Computed values

According to r2SCAN+rVV10, C24H22CoN8O4S2 in P-1 has an electron density of states mass of 4.1 m_e, an effective density of conduction states at 300 K of 2.1e+20 per cm³, a distance to the next conduction band of its spin of 0.02 eV, a distance to the conduction bottom of the other spin of 0.04 eV, a hole mass of 49 m_e and a hole density of states mass of 8.9 m_e. At the r2SCAN+rVV10 level, B1 Br6 P1 in Pnma, No. 62 shows a field gradient Vzz (B) of 0.071 ×10²¹ V/m², a field gradient's asymmetry (B) of 0.66, a quadrupole coupling size (B) of 0.070 MHz, a highest NQR line (B) of 0.037 MHz, a field gradient Vzz (P) of -8.56 ×10²¹ V/m² and a field gradient's asymmetry (P) of 0.01. According to r2SCAN+rVV10, Mn1 S4 Sn1 in P2/m, No. 10 has a sizes of spin moments (with spin-orbit coupling, Mn) of 3.09 μB. According to r2SCAN, As1 Co1 Sb1 in Pmn21, No. 31 has a mean Bader basin volume (Co) of 12.1 Å³, a mean Bader basin volume (Sb) of 21.8 Å³ and a mean Bader basin volume (As) of 19.2 Å³. At the phonons at Γ and the response to a field (r2SCAN+rVV10) level, As1 Cd1 P1 in I212121, No. 24 (temperature: 600, bands: hse06, carriers: holes, doping: 19) shows a static permittivity, as AMSET was given it of 15.4 and a polar phonon's effective energy of 16 meV. According to HSE12, Cr1 Cu2 Pd1 in P4/mmm, No. 123 (using the CrPt2Pd cell parameters) has a density of states within about 0.2 eV of the Fermi level of 0.253 states/eV per atom, a spin polarisation near the Fermi level of 27.52 % and a largest spin moment on one atom of 4.105 μB. According to r2SCAN+rVV10, B1 Cl15 Pa6 in Im-3m, No. 229 has a distance to the next valence band of its spin of 0.00 eV. At the LDA level, a neutral interstitial H atom (H_i) in Cr3 V13 in Amm2, No. 38 (32-atom host supercell) shows a density of states within about 0.4 eV of the Fermi level of 1.310 states/eV per atom. According to r2SCAN, the 193Ir Mössbauer spectrum of Co1 Ir1 Mn2 Si2 Ti2 in P-4m2, No. 115 has an isomer shift against Ir metal (Ir) of 0.62 mm/s. At the r2SCAN level, a Zn-on-Nb substitution (Zn_Nb) in Cu3 Nb2 O8 in P-1, No. 2 (substitution level 1/4) (remark: not the ground state; doubtful: two programs disagree under PBEsol) shows a net spin moment of the cell of 2.998 μB. At the r2SCAN+rVV10 level, Cl3 Cs1 Zn1 in C2/m, No. 12 shows a nearest neighbours (Zn–Cl) of 2.21 Å and a nearest neighbours (Cs–Cl) of 3.47 Å. According to r2SCAN + SOC, Ge1 In2 N4 Zn1 in I-42m, No. 121 (remark: The undoped crystal's own electrons and holes change the coefficient by 10 μV/K or more up to 10¹⁹ per cm³ at 900 K, and the second set's often at heavier doping and lower temperature too. Those values hang on the gap, and on giving electrons and holes the same relaxation time. r2SCAN usually makes a gap too narrow. HSE06 gives these bands a gap of 1.54 eV) has a undoped Seebeck coefficient (a, 600 K) of -513 μV/K, a undoped Seebeck coefficient (a, 900 K) of -329 μV/K, a undoped Seebeck coefficient (c, 600 K) of -458 μV/K and a undoped Seebeck coefficient (c, 900 K) of -290 μV/K.